Calculated properties

hybrid DFT (HSE06) run on La6MoO12 (R-3) finished: calculated smallest direct gap = 3.748 eV
DSH run on CsYSe2 (R3m), on the lattice of CsScSe2 finished: calculated smallest direct gap = 3.588 eV
hybrid DFT (HSE06) run on BeCd3Se2Te2 (Cmm2) finished: calculated smallest direct gap = 1.768 eV
SCAN run on magnesium lead selenide (MgPbSe2) (I-42d) finished: calculated smallest direct gap = 1.927 eV
B1WC run on ordered MgSe0.8Te0.2 (R3m) finished: calculated smallest direct gap = 2.368 eV
mBJ+SOC run on LiTaO3 (lithium metatantalate) (Pm-3m) finished: calculated smallest direct gap = 4.378 eV; vs experimental value: LiTaO3 (R3c): smallest direct gap = 4.9 eV (298 K)
DFT (PBEsol) run on CaV2O6 (calcium metavanadate) (C2/m), -1.5% biaxial strain in the (001) plane finished: calculated smallest direct gap = 2.912 eV
SCAN0 run on Li2BaAsP (I4mm) finished: calculated smallest direct gap = 1.886 eV
r2SCAN+rVV10 run on strontium aluminum zirconium oxide (SrAl2ZrO6) (R32), on the lattice of BaAl2ZrO6 finished: calculated smallest direct gap = 3.925 eV
DFT (r2SCAN) run on wurtzite AlAs (P63mc), -1.2% uniaxial strain along [0001] finished: calculated smallest direct gap = 2.200 eV; vs experimental value: unstrained AlAs (F-43m): smallest direct gap = 3.02 eV (300 K)
DD-PBE0+SOC run on mercury phosphide (HgP2) (Pna2_1), +1.5% uniaxial strain along [001], other dimensions held finished: calculated smallest direct gap = 1.698 eV
mBJ run on beta-cristobalite-type GeO2 (I-42d), +2.4% uniaxial strain along [001], other dimensions held finished: calculated smallest direct gap = 6.548 eV; vs experimental value: unstrained GeO2 (rutile, P42/mnm): band gap = 4.68 eV